First-principles data

With r2SCAN meta-GGA, we obtain for B2BaGa2O7 (110) [Cmcm] (terminated by O over GaO2) an occupied surface-state energy referenced to the valence band top of 0.37 eV and an isotropic part of the surface stress tensor (positive for tension) of 0.9 N/m. With r2SCAN+rVV10, we obtain for NaP15 (1-10) [P-1] (terminated by half a plane of P over 2 P, 2 P, P, half a plane of P and 2 P) an occupied surface-state energy referenced to the valence band top of 0.24 eV and an isotropic part of the surface stress tensor (positive for tension) of 0.0 N/m. With r2SCAN+U, we obtain for the (001) surface of BaMnP2O7 [P-1] (ending in BaO over PO2) an occupied surface-state energy referenced to the valence band top of 0.53 eV and an isotropic part of the surface stress tensor (positive for tension) of -0.4 N/m. Calculations on the (100) surface of Ba5Si8O21 [C2/c] (ending in O over Ba) with r2SCAN meta-GGA yield an occupied surface-state energy referenced to the valence band top of 0.72 eV and an isotropic part of the surface stress tensor (positive for tension) of 0.2 N/m. With r2SCAN meta-GGA, we obtain for Al2Cs2O9P2 (1-10) [P-1] (terminated by O over Cs and P) an occupied surface-state energy referenced to the valence band top of 0.48 eV and an isotropic part of the surface stress tensor (positive for tension) of 0.3 N/m. With r2SCAN meta-GGA, we obtain for BaF6Si (10-10) [R-3m] (terminated by F (out of 3 F) over 2 F (out of 3 F) and BaSi) an occupied surface-state energy referenced to the valence band top of 0.43 eV, an onset of empty surface states below the bulk CB edge of 0.42 eV and an isotropic part of the surface stress tensor (positive for tension) of 0.7 N/m. With r2SCAN meta-GGA, we obtain for the (110) surface of MgV2O6 [C2/c] (ending in O (out of VO) over V (out of VO) and O) an occupied surface-state energy referenced to the valence band top of 0.32 eV and an isotropic part of the surface stress tensor (positive for tension) of 0.6 N/m. With r2SCAN meta-GGA, we obtain for the (11-20) surface of rhombohedral LaAlO3 [R-3c] (ending in 2 O over O) an occupied surface-state energy referenced to the valence band top of 0.27 eV and an isotropic part of the surface stress tensor (positive for tension) of 1.4 N/m.